Computed values

compound  space group  method  remark  result
rhombohedral InTl2KBr6  R-3  r2SCAN+rVV10  -  atomic volume 34.7 Å3/atom
monoclinic Na2ZnFeP2O8  P2_1/c  r2SCAN+U  -  atomic volume 10.9 Å3/atom
monoclinic C14H12CdN6O6  P2_1/c  r2SCAN+rVV10  -  energy above the ground-state hull 206 meV atom⁻¹; cohesive energy E_c 5.04 eV per atom; density 2.16 g/cm3
rhombohedral Fr2ICl  R-3m  r2SCAN shifted to the HSE06 gap+SOC  -  refractive index at 589 nm (E ⊥ c) 1.72; RI at 589 nm (along c) 1.73
monoclinic MoSr3O6  C2/m  r2SCAN meta-GGA  -  hydrostatic pressure coefficient of the energy gap 10.7 meV/GPa; theoretical slope of E_g versus the natural logarithm of volume -1.19 eV; theoretical dE_g^dir/d ln V -2.35 eV; bulk modulus −V(∂P/∂V) 111 GPa
monoclinic VCoTlS3  P2_1/m  r2SCAN meta-GGA  -  magnitude of the Co spin magnetic moment with spin-orbit coupling 1.92 μB; magnitude of the V spin magnetic moment with spin-orbit coupling 1.57 μB
monoclinic Mo2TaTe6  C2/m  r2SCAN+rVV10  -  EFG V_zz (Ta) -9.40 ×10²¹ V/m²; Ta-site field-gradient asymmetry parameter 0.68; magnitude of C_Q(Ta) 720 MHz; highest nuclear quadrupole resonance frequency of tantalum 147 MHz; EFG V_zz (Mo) -8.98 ×10²¹ V/m²; Mo-site field-gradient asymmetry parameter 0.84
Ca2Co4B4ON  Cmmm  DFT (PBEsol)  -  frequency of the lowest Γ-point optical mode (negative values denote imaginary frequencies) 171.6 cm⁻¹
hexagonal Ba7I2Cl12  P-6  r2SCAN+rVV10  -  distance between the nearest barium and chlorine atoms 3.02 Å; distance between the nearest barium and iodine atoms 3.81 Å
tetragonal ZnLi8  I4/mmm  r2SCAN meta-GGA  -  atomic volume 18.1 Å3/atom
BaAg4As2  R-3m  PET-OMat-S (machine-learned potential)  -  frequency of the lowest Γ-point optical mode (negative values denote imaginary frequencies) 39.08 cm⁻¹
monoclinic Ir2NaRb3O8  C2/m  r2SCAN shifted to the HSE06 gap  -  n(589 nm) at 18° from the a axis 1.80; refractive index n_b at 589 nm 2.17; refractive index at 14° from [001] at a wavelength of 589 nm 2.50
cubic CuLi2Sb  F-43m  r2SCAN meta-GGA  signs depend on the cell's orientation  SHG tensor component d14 139 pm/V
trigonal UAs2O6  P-3m1  DFT (PBEsol)  doubtful  average electron effective mass 3.44 m_e
monoclinic In2TeSe4  C2  r2SCAN+rVV10  -  net spin moment 0.00 μB/atom
tetragonal V2WTiGe2  P4mm  DFT (PBEsol)  -  DOS within ~0.2 eV of E_F 0.586 states/eV per atom
orthorhombic SnPbIBr3  Cmcm  r2SCAN meta-GGA  -  r²SCAN bandgap excluding SOC 1.96 eV
tetragonal ditantalum silicide  I4/mcm  r2SCAN meta-GGA  -  Drude plasma frequency 3.6 eV; rms Fermi velocity √⟨v_F²⟩ 0.41 ×10⁶ m/s; N_↑(E_F) + N_↓(E_F) 0.47 per eV per atom; total e–ph coupling constant 0.40; electron-phonon coupling parameter for transport 0.42; energy below which phonons contribute 50% of the transport coupling constant λ_tr 15 meV
hexagonal Ni2Y2GeSi  P-6m2  HSE06 hybrid DFT  -  frequency of the lowest Γ-point optical mode (negative values denote imaginary frequencies) 79.02 cm⁻¹
Sc5Si3(10-10) [P6_3/mcm] on NiAs(10-10) [P6_3/mmc]  -  r2SCAN+rVV10  -  work of separation (WoS) 2.76 J/m2; closest atomic contact across the interface 2.37 Å; work function difference (film minus the substrate) -1.85 eV
tetragonal Mn3K4F12  I4_1/amd  r2SCAN+U  -  antiferromagnetic transition temperature 117 K; mean-field ordering temperature 207 K; paramagnetic Curie temperature θ_p -33 K; spin-wave bandwidth 37 meV; maximum magnon propagation speed 5.4 km/s
monoclinic V3Mn2O8  C2/m  r2SCAN+U  -  electron mass parallel to the c-axis 2.9 m_e; electron effective mass along [010] 26 m_e
cubic WNiSrBaO6  F-43m  r2SCAN+U  -  E_f -2.61 eV per atom
orthorhombic MgLi4N3H3  Imm2  r2SCAN shifted to the HSE06 gap  -  static index of refraction (electronic only) 1.82; optical dielectric constant 3.31; 589 nm refractive index 1.86; Δn (long-wavelength limit) 0.078; birefringence value (Δn) at λ = 589 nm 0.100; reciprocal dispersive power 28